DFT results

Calculations on ZrPtCuAl (F-43m) with HSE06 hybrid DFT yield a lowest optical phonon frequency at Γ (imaginary shown as negative) of 91.05 1/cm. With r2SCAN meta-GGA, we obtain for Zn3PdAg (C2/c) (on the lattice of Ni3PdAg) a lowest optical phonon frequency at Γ (imaginary shown as negative) of 64.23 1/cm. With r2SCAN meta-GGA, we obtain for ZnBi2ZrO6 (R3) a lowest optical phonon frequency at Γ (imaginary shown as negative) of 75.70 1/cm, an average ε_∞ of 5.464, a zero-frequency electronic refractive index (directional average) of 2.338 and a birefringence Δn (n_e − n_o) of -0.088. Calculations on GeSi5 (I-4m2) with DFT (PBEsol) yield a lowest optical phonon frequency at Γ (imaginary shown as negative) of 107.3 1/cm, a mean κ_lat (T = 300 K) of 54.31 W/m·K, a κ_L (⊥ c, 300 K) of 58.63 W/m·K and a mean κ_lat of the monoisotopic crystal at T = 300 K of 59.35 W/m·K. Calculations on Pt3Co3Ni4 (P3m1) with MACE-MPA-0 (machine-learned potential) yield a lowest optical phonon frequency at Γ (imaginary shown as negative) of 21.98 1/cm. Calculations on SrHfO3 (R-3) (-1% biaxial strain in the (0001) plane) with DFT (PBEsol) yield a lowest optical phonon frequency at Γ (imaginary shown as negative) of 114.2 1/cm, an average ε_∞ of 3.937, a zero-frequency electronic refractive index (directional average) of 1.984 and a birefringence Δn (n_e − n_o) of -0.087. Calculations on SrLuSb (I4/mmm) with DFT (PBEsol) yield a lowest optical phonon frequency at Γ (imaginary shown as negative) of 71.03 1/cm. With SevenNet-0 (machine-learned potential), we obtain for LiHf4InC2 (P-6m2) a lowest optical phonon frequency at Γ (imaginary shown as negative) of 26.37 1/cm. With optB88-vdW, we obtain for LiCuAl2S4 (I-4) a lowest optical phonon frequency at Γ (imaginary shown as negative) of 79.75 1/cm. Calculations on SrAgSi (P6_3/mmc) (constrained to the SrCuSi lattice) with r2SCAN meta-GGA yield a lowest optical phonon frequency at Γ (imaginary shown as negative) of 72.05 1/cm. Calculations on Al5N4As (R-3m) with DFT (PBEsol) yield a lowest optical phonon frequency at Γ (imaginary shown as negative) of -106.4 1/cm. Calculations on Al2Ge2O7 (C2/m) with DFT (PBEsol) yield a lowest optical phonon frequency at Γ (imaginary shown as negative) of -86.61 1/cm, an average ε_∞ of 3.413 and a zero-frequency electronic refractive index (directional average) of 1.847.